DFT results

[HSEsol] L10 AuCu (No. 123): conventional cell volume (Z = 1) = 28.52 Å³